[r2SCAN] Ca2InGa7 (space group P-4m2): volume-normalized absorption cross section of a small nanosphere in water (400–700 nm) = 9.2 μm²/μm³, volume-normalized absorption cross section of a small nanosphere in water (700–1350 nm) = 4.3 μm²/μm³